Formula, Space group, Theory, Result
SrCa3Pt2Pd, No. 160, DFT-PBEsol, "volume of the unit cell (hexagonal axes, Z = 3) 508.4 Å³"
Cd2ClF3, No. 63, DFT-r2SCAN, volume of the unit cell (Z = 4) 414.0 Å³; volume per atom 17.25 Å³
Zr2In, I4/mmm, BLYP, volume of the unit cell 143.7 Å³; number of formula units Z 2
ZrWN, P4/nmm, DFT-PBE, volume of the unit cell (Z = 2) 87.47 Å³
TlDySe2, No. 166, r2SCAN+rVV10, "volume of the unit cell (hexagonal axes, Z = 3) 342.0 Å³"
Al5PtCo2, No. 139, DFT-r2SCAN, volume of the unit cell 209.0 Å³; number of atoms in the cell 16
Cu3ScS3, No. 162, DFT-r2SCAN, volume of the unit cell 226.4 Å³; number of formula units Z 2; volume per atom 16.17 Å³
AuCu2, No. 139, DFT-r2SCAN, volume of the unit cell 81.21 Å³; number of atoms in the cell 6